Calculated properties

* AgAlGeO<sub>4</sub> (I-4, #82), +2.4% biaxial strain in (001), no Poisson relaxation: r2SCAN E<sub>strain</sub> 7.363 meV atom⁻¹, mean in-plane stress σ<sub>∥</sub> (positive = tensile) 3.511 GPa
* monoclinic HfO2 (P21/c), N on O's site next to Sn on Hf's site: PBE0 (remark: the host may rearrange around N_O–Sn_Hf(+5)) (+5/+4) defect level above the top of the valence band 0.78 eV